DFT results

With PET-OMat-S (machine-learned potential), we obtain for MnTiF6 (space group R-3, rhombohedral) a unit cell volume (hexagonal axes, 24 atoms) of 377.2 Å³.

Calculations on Ag3Sn (space group Amm2, orthorhombic) with DFT-r2SCAN yield a conventional cell volume (24 atoms) of 455.8 Å³.

With DFT-r2SCAN, we obtain for Mn9Ag2Al5 (space group P4/mmm) a unit cell volume (16 atoms) of 234.7 Å³.

With DFT-r2SCAN, we obtain for Ba2IrO4 (space group I4/mmm, tetragonal) a cell volume V of 216.1 Å³ and a number of formula units Z of 2.

Calculations on Zn3Hg3Se2Te4 (space group P3m1, trigonal) with DFT-PBEsol yield a cell volume V (12 atoms) of 350.6 Å³.

With DFT-HSE06, we obtain for Rb2LiRhBr6 (space group P-3m1) a conventional cell volume of 314.3 Å³, a number of formula units Z of 1 and a volume per atom of 31.43 Å³.

Calculations on MnSn (space group P63/mmc) with DFT-PBE yield a volume of the unit cell of 80.48 Å³ and a number of formula units Z of 2.

Calculations on In2Ni2BiSb (space group P-4m2, tetragonal) with DFT (LDA) yield a unit cell volume (6 atoms) of 119.2 Å³.

Calculations on NaAlGe (space group F-43m, cubic) with DFT-r2SCAN yield a cell volume V of 250.5 Å³ and a number of atoms in the cell of 12.

With GFN1-xTB (tight binding), we obtain for SnGe3 (space group R3m, rhombohedral) a cell volume (hexagonal axes) of 630.1 Å³, a number of formula units Z of 6 and a volume per atom of 26.26 Å³.

Calculations on LaZn5 (space group P6/mmm, hexagonal) with DFT-PBEsol yield a unit cell volume (Z = 1) of 104.5 Å³.

Calculations on TaSiC2 (space group P3m1, trigonal) with DFT-PBE yield a cell volume (Z = 3) of 148.4 Å³.

Calculations on Rb2ZnF6 (space group Fm-3m, cubic) with DFT-r2SCAN yield a volume of the unit cell (Z = 4) of 608.0 Å³.

Calculations on HfIr2In (space group Fm-3m, cubic) with DFT-r2SCAN yield a conventional cell volume (16 atoms) of 272.0 Å³.

With BEEF-vdW, we obtain for TlAlNAs (space group R3m, rhombohedral) a volume of the conventional unit cell (hexagonal axes, Z = 6) of 475.8 Å³.

With DFT-PBEsol, we obtain for HfZrPd2Ge4 (space group P4mm, tetragonal) a conventional cell volume of 133.9 Å³, a number of atoms in the cell of 8 and a volume per atom of 16.73 Å³.